Simulation summary

Task: estimate the r²SCAN result for NbPd9Sn2 (space group P4/mmm).
Answer: density of electronic states at ε_F 0.32 per eV per atom

Task: estimate the r²SCAN result for AlZrSb2 (space group Amm2).
Answer: density of electronic states at ε_F 0.27 per eV per atom

Q: What does r²SCAN give for In5Ag4Sr2 (space group Immm)?
A: The density of electronic states at ε_F is 0.37 per eV per atom.

Q: What does r²SCAN give for C15 Os2Np?
A: The density of electronic states at ε_F is 1.06 per eV per atom.